Simulation summary

Crystal, Space group, System, Theory, Result
Ga2AlCrO6, R3, -, r²SCAN+U, elastic tensor component C15 -19.7 GPa
InB4NP4, R3m, using the InB4NAs4 cell parameters, PBEsol, calculated E_g^dir 0.476 eV